Q: What does r2SCAN give for KLa2NbO6 (space group C2/m) (at 300 K)?
A: The phonon frequency below which 50% of the heat is carried for a grain size of 100 nm is 62 1/cm and the phonon frequency below which 90% of the heat is carried for a grain size of 100 nm is 228 1/cm.